{"compound": "ReRb₂CsO₄", "space_group": "No. 113", "method": "r²SCAN", "conventional cell volume (Z = 2) [Å³]": 355.3}
{"compound": "In3Ga3P5As", "space_group": "P3m1", "method": "GGA-PBE", "conventional cell volume (12 atoms) [Å³]": 289.1}
{"compound": "Ru₂Tc₂ThB₄", "space_group": "No. 77", "method": "GGA-PBEsol", "conventional cell volume [Å³]": 225.7, "number of formula units Z": 2}
{"compound": "NiAs-type MoN", "space_group": "P63/mmc", "method": "optB88-vdW", "conventional cell volume (Z = 2) [Å³]": 40.79, "volume per atom [Å³]": 10.20}